Ga₃O₃N in Pm by r²SCAN shifted to the HSE06 gap => calculated excess of the optical onset over the energy gap 0.55 eV, absorption threshold for vertical transitions at α = 10 μm⁻¹ 4.72 eV, coefficient of direct absorption for 589 nm light 0.00 per μm, maximum theoretical PV efficiency for a 0.5-micrometer-thick absorber (direct absorption only) 3.2 %
CoCr(PO₄)₂ in P2₁/m by r²SCAN+U shifted to the HSE06 gap => calculated excess of the optical onset over the energy gap 0.12 eV, absorption threshold for vertical transitions at α = 10 μm⁻¹ 2.52 eV, coefficient of direct absorption for 589 nm light 0.00 per μm, maximum theoretical PV efficiency for a 0.5-micrometer-thick absorber (direct absorption only) 13.4 %